LiBaCl3 [Pm-3m] / DFT-r2SCAN / energy above the hull (EAH): 56 meV atom⁻¹ / energy of cohesion: 4.04 eV per atom / ρ: 3.62 g/cm3
Cu4CdZnSn2S8 [P-42m] / DFT-r2SCAN / frequency of the most intense IR-active phonon: 228 cm-1 / band strength A of the most intense IR absorption: 1209 km/mol / total infrared intensity: 3557 km/mol / ωLO,max: 356 cm-1
GaAs0.25Sb0.75/AlAs on In0.3125Ga0.6875As(001) / HSE06 with spin–orbit coupling / conduction band step from the first layer to the second layer: -0.167 eV / valence band step from the second layer to the first layer: 1.31 eV / theoretical band gap of the first layer: 0.656 eV / theoretical band gap of the second layer: 1.80 eV
Ti3TaNb2W3Al3 [Imm2, orthorhombic] / DFT-HSE06 / cell volume per atom: 16.3 Å³/atom
ZnHfO3 [Imma] / DFT-r2SCAN / cell volume per atom: 12.4 Å³/atom
NaCoZnH6 [P312, trigonal] / DFT-HSE06 / theoretical minimum direct band gap: 4.00 eV / theoretical band gap with SOC: 2.96 eV
LaTi2Zn9 [R-3m, rhombohedral] / DFT-r2SCAN / closest Zn–Zn contact distance: 2.51 Å / nearest-neighbour bond length d(Ti–Zn): 2.85 Å / nearest-neighbour bond length d(La–Zn): 3.00 Å
Sr2Mg2P3 [C2/m, monoclinic], mobile electrons / r2SCAN with spin–orbit coupling (remark: The undoped crystal's own electrons and holes change the coefficient by 10 μV/K or more up to 10¹⁹ per cm³ at 900 K, and the second set's often at heavier doping and lower temperature too. Those values hang on the gap, and on giving electrons and holes the same relaxation time. r2SCAN usually makes a gap too narrow. HSE06 gives these bands a gap of 1.10 eV) / Seebeck coefficient S at T = 600 K and doping concentration 1e+18 cm⁻³: -575 μV/K / Seebeck coefficient S at T = 600 K and doping concentration 1e+19 cm⁻³: -383 μV/K / Seebeck coefficient S at T = 600 K and doping concentration 1e+20 cm⁻³: -194 μV/K / Seebeck coefficient S at T = 600 K and doping concentration 1e+21 cm⁻³: -33 μV/K